DFT results

crystal; symmetry; system; theory; remark; result
triclinic Cl6KMnTl2; P-1; -; r²SCAN+U+rVV10; -; "mean Bader effective charge Q_B of K 0.86 e; mean Bader effective charge Q_B of Tl 0.77 e; mean Bader effective charge Q_B of Mn 1.62 e; mean Bader effective charge Q_B of Cl -0.67 e"
monoclinic AsO5W; C2/c; -; r²SCAN+U shifted to the HSE06 gap; -; "n_b(589 nm) 2.08; refractive index nearly perpendicular to (100) at a wavelength of 589 nm 2.13; refractive index n for 589 nm light polarised at 8° to the c axis 2.41"
rhombohedral Ir2LiSc4; R-3m; -; MACE-MPA-0 (machine-learned potential); -; bulk modulus B 97 GPa
monoclinic Ni5O8; C2/m; -; r²SCAN+U; -; "square root of the a-axis mean-square displacement of Ni at 298 K 0.062 Å; rms displacement of Ni along the b axis at 298 K 0.053 Å; rms vibrational amplitude of nickel in the c direction at 298 K 0.060 Å; square root of the a-axis mean-square displacement of O at 298 K 0.071 Å; rms displacement of O along the b axis at 298 K 0.064 Å; rms vibrational amplitude of oxygen in the c direction at 298 K 0.068 Å"
tetragonal AgAlMg2Se4; I-42m; Be_Al; r²SCAN+rVV10 with HSE06 band edges; further charges may be stable; "number of unpaired electrons (q = 0) 1; number of unpaired electrons (q = -1) 0.00"
trigonal CsSe2Y; P-3m1; -; PBEsol; -; "lowest q = 0 optical phonon frequency ν_opt (minus sign if imaginary) 47.33 1/cm; direction-averaged optical dielectric constant 5.779; average lattice thermal conductivity at 300 K 2.274 W m⁻¹ K⁻¹; lattice thermal conductivity perpendicular to the c axis at 300 K 2.683 W m⁻¹ K⁻¹; c-axis lattice thermal conductivity at 300 K 1.455 W m⁻¹ K⁻¹; Tr(κ_L)/3 at 300 K with zero isotopic mass variance 2.284 W m⁻¹ K⁻¹"
BaCa2Zn2Sn2; R-3m; -; r2SCAN; -; "ħω_p 1.34 eV; r.m.s. Fermi speed 4.38 ×10⁵ m/s; product of electrical resistivity ρ and carrier mean free path λ 124 ×10⁻¹⁶ Ω m²; lowest plasma frequency ω_p 1.28 eV; ħω_p (max) 1.36 eV; resistivity × MFP along the best axis 123 ×10⁻¹⁶ Ω m²"
tetragonal F5Fr2Ni; P4/mmm; -; r²SCAN+U; -; highest spin moment in any atom-centred sphere 0.92 μB
tetragonal BaCa2CuMg; P4/mmm; -; r2SCAN; -; "absorption cross section per unit volume of a small sphere in water from 400 to 700 nm 38 μm²/μm³; absorption cross section per unit volume of a small sphere in water from 700 to 1350 nm 7.3 μm²/μm³"
tetragonal Cu4Ta3; I4/mmm; -; MACE-MPA-0 (machine-learned potential); -; "G_VRH 47.13 GPa; modulus of elasticity (Hill average) 128.8 GPa; C11 220.9 GPa; C12 128.3 GPa; C13 137.2 GPa; C33 202.2 GPa"
trigonal LaO6PdSb; P-31c; -; r2SCAN; -; "ratio of bulk modulus to shear modulus 2.66; P-wave velocity V_P 5.97 km/s; sound velocity v_T (shear mode) 2.99 km/s; Debye velocity 3.35 km/s; Debye temperature θ_D 416 K; minimum lattice thermal conductivity 1.2 W m⁻¹ K⁻¹"
monoclinic FN2Rb2; C2/m; +2.4% shear, axes [001] and [010]; SG4; -; D(E) averaged from about 0.2 eV below to about 0.2 eV above E_F 0.497 states/eV per atom
monoclinic HfPd2Te3; P21/m; -; r²SCAN+rVV10; -; "Hf-site V_zz -6.00 ×10²¹ V/m²; hafnium electric field gradient (EFG) asymmetry parameter 0.70; Hf NQCC (absolute value) 489 MHz; highest zero-field quadrupole resonance frequency of the Hf nuclei 99.3 MHz"
monoclinic Cs2Mg2S3; C2/m; -; r²SCAN+rVV10; -; "electron mass 13° off the a-axis 0.30 m0; electron effective mass along b 0.34 m0; electron effective mass at 13° from c* 0.42 m0"
tetragonal BiKMg; P4/nmm; -; r²SCAN + SOC; The undoped crystal's own electrons and holes change the coefficient by 10 μV/K or more up to 10¹⁸ per cm³ at 600 K and up to 10¹⁹ at 900 K, and the second set's often at heavier doping and lower temperature too. Those values, of which some even have their sign reversed, hang on the gap, and on giving electrons and holes the same relaxation time. r2SCAN usually makes a gap too narrow. HSE06 gives these bands a gap of 0.46 eV; "intrinsic conductivity per unit relaxation time (σ/τ) at T = 600 K 0.032 ×10¹⁸ per Ω m s; intrinsic conductivity per unit relaxation time (σ/τ) at T = 900 K 0.25 ×10¹⁸ per Ω m s"
NaCePd2In4; Amm2; -; r2SCAN; -; "ħω_p 3.55 eV; r.m.s. Fermi speed 5.33 ×10⁵ m/s; product of electrical resistivity ρ and carrier mean free path λ 22.2 ×10⁻¹⁶ Ω m²; lowest plasma frequency ω_p 3.32 eV; ħω_p (max) 3.77 eV; resistivity × MFP along the best axis 19.2 ×10⁻¹⁶ Ω m²"